Computed values

Q: What does HSE06 hybrid DFT give for YAG (Al₅Y₃O₁₂) (Ia3̄d, no. 230)?
A: The unit cell volume is 1726 Å³ and the number of atoms in the cell is 160.

Q: What does rev-vdW-DF2 give for Ge₅HfN₈ (I4̄, no. 82)?
A: The conventional cell volume is 345.2 Å³, the number of formula units Z is 2 and the volume per atom is 12.33 Å³.

Q: What does SevenNet-0 (machine-learned potential) give for PbCdAg₂O₄ (I4̄2m, no. 121)?
A: The conventional cell volume (Z = 2) is 286.2 Å³ and the volume per atom is 17.89 Å³.

Q: What does DFT (PBEsol) give for 3C-GeC?
A: The unit cell volume is 95.03 Å³ and the number of atoms in the cell is 8.